DFT results

MnRhIr6 in No. 123 was studied in DFT-r2SCAN, where its D(E_F) with spin-orbit interaction equals 0.93 per eV per atom and its E_coh with spin-orbit coupling equals 5.98 eV per atom.
Within r²SCAN, against HSE06's band edges, Ti on the Zr site (Ti_{Zr}) in ZrOSe in No. 198 is found to have an acceptor ionization energy ΔE_A from the valence band edge of 1.99 eV and a depth of the defect's deepest level from the nearer band edge of 0.96 eV.
Cu2ZnGeSe4 in I-4 was studied in r²SCAN + SOC (remark: The undoped crystal's own electrons and holes change the coefficient by 10 μV/K or more up to 10¹⁹ per cm³ at 600 K and up to 10²⁰ at 900 K, and the second set's often at heavier doping and lower temperature too. Those values, of which some even have their sign reversed, hang on the gap, and on giving electrons and holes the same relaxation time. r2SCAN usually makes a gap too narrow. HSE06 gives these bands a gap of 0.99 eV), where its intrinsic Seebeck coefficient at 300 K equals -371 μV/K, its intrinsic Seebeck coefficient at 600 K equals -192 μV/K and its intrinsic Seebeck coefficient at 900 K equals -127 μV/K.
tetraarsenic pentasulfide in No. 4 was studied in HSE06+D3(BJ), where its calculated minimum direct band gap equals 2.652 eV.
Si on the Al site (Si_{Al}) in ordered Ga1.5Al0.5O3 in No. 2 was studied in r²SCAN with HSE06 band edges, where its (+/0) level relative to the valence band maximum equals 4.59 eV and its (+/0) level's depth below the conduction band minimum equals 0.04 eV.
Within DFT-r2SCAN, Th2Ta6O19 in No. 193 is found to have a Th 6d orbital occupancy per atom of 1.3, a thorium 6d band centre (filled states only, valence band top at zero) of -2.95 eV, a Th 5f orbital occupancy per atom of 0.7, a thorium 5f band centre (filled states only, valence band top at zero) of -1.66 eV, a Ta 5d orbital occupancy per atom of 2.3 and a tantalum 5d band centre (filled states only, valence band top at zero) of -3.64 eV.
Within DFT-r2SCAN, Ni2Pd3Pt3 in No. 71 is found to have an average volume of nickel atoms by Bader partitioning of 10.0 Å^3, an average volume of palladium atoms by Bader partitioning of 14.2 Å^3 and an average volume of platinum atoms by Bader partitioning of 16.7 Å^3.
C10H5ClO3 in P-1 was studied in r²SCAN+rVV10, where its Cl 3p orbital occupancy per atom equals 5.0 and its chlorine 3p band centre (filled states only, valence band top at zero) equals -2.76 eV.
the Cu4As(110) surface in No. 87 (4.1 Å film) was studied in DFT-HSE06 (remark: doubtful), where its work function equals 4.1 eV.
Within DFT-r2SCAN, the tantalum pentoxide(203) surface in No. 51 (outermost layer 2 O, subsurface TaO2, from the bulk band edges) is found to have a surface electron affinity of 4.0 eV. Measurements on Ta2O5 (phase not stated) find a surface electron affinity of 3.2 eV.
Within DFT-r2SCAN, Sr substituting for Ca (15-fold site) in Ca2Ni12P7 in P-6 (1 in 4) is found to have a N(E) within ~0.4 eV of E_F of 0.538 states/eV per atom.
Within DFT-r2SCAN, the (100) surface of Ti6CoCu in I4/mmm (8.4 Å film) is found to have a surface energy γ of 1.9 J m-2.
Within DFT-HSE06, MgGeS2 in No. 186 is found to have a calculated minimum direct band gap of 2.864 eV.
Within DFT-HSE06, Ti3Mo2Pt in No. 123 is found to have a lowest zone-center optical phonon frequency (negative if imaginary) of 59.75 1/cm.
Within r²SCAN+rVV10, Na2Ir(OH)6 in No. 2 is found to have a Na-site V_zz of 0.53 ×10²¹ V/m², an asymmetry parameter of the electric field gradient at Na of 0.19, an abs(C_Q) for Na of 1.34 MHz and a max. NQR freq. (Na) of 0.674 MHz.
Within HISS, the Al2SiTe(110) surface in No. 122 (18.9 Å film) is found to have a surface ionization energy of 5.6 eV.
ScZrSnN in P63mc was studied in MACE-MPA-0 (machine-learned potential), where its elastic stiffness coefficient c44 equals 81.14 GPa, its Poisson's ratio (Hill) equals 0.263, its polycrystalline longitudinal elastic wave velocity v_l equals 6.042 km s⁻¹, its S-wave velocity of the polycrystalline material equals 3.428 km s⁻¹ and its Debye temperature derived from elastic moduli equals 439.3 K.
C on O's site next to S on O's site in beta-Ga2O3 in C2/m was studied in DFT-HSE06 (remark: C_O–S_O(+4) may not be converged; the host may rearrange around C_O–S_O(+4)), where its metastable (5+/4+) level relative to the valence band maximum equals 0.87 eV, its metastable (5+/4+) level's depth below the conduction band minimum equals 3.31 eV, its metastable (4+/3+) level relative to the valence band maximum equals 1.71 eV and its metastable (4+/3+) level's depth below the conduction band minimum equals 2.48 eV.
Ba2IrCu in No. 160 was studied in optB88-vdW (remark: doubtful), where its average Fermi velocity equals 2.653 10⁵ m/s.
Within v2-sregTM, TiNbMo3Al3 in Pmm2 (+4.5% shear strain between [100] and [001]) is found to have a calculated energy band gap of 0.0 eV.
Within HSE06 + SOC, p-type conduction in MgGaAlTe2Se2 in No. 1 is found to have a maximum power factor divided by relaxation time at 300 K of 13 ×10¹⁰ W/(m K² s), a maximum power factor divided by relaxation time at 600 K of 30 ×10¹⁰ W/(m K² s) and a maximum power factor divided by relaxation time at 900 K of 38 ×10¹⁰ W/(m K² s).
Hf2ZnGa in No. 225 was studied in vdW-DF3-opt2, where its heat of formation equals -0.3 eV per atom.
Within r²SCAN+rVV10, La2CBr2 in No. 166 is found to have a conduction-band density-of-states effective mass of 3.7 m0, an effective density of states for electrons at T = 300 K of 1.8e+20 cm⁻³, an E_CB2 − E_CB1 of 1.99 eV, a hole mass of 2.3 m0, a hole density-of-states effective mass of 6.5 m0 and an effective density of states in the valence band at 300 K of 4.2e+20 cm⁻³.
PdCuAu2 in No. 123 was studied in DFT-r2SCAN, where its interband imaginary permittivity ε″ at 3 eV equals 11 and its interband imaginary permittivity ε″ at 5 eV equals 4.9.